Calculated properties

PBEsol, on the structure from r²SCAN+rVV10 predicts that LaBr4O4Cl (P-1) has an electronic permittivity in PBEsol of 4.75.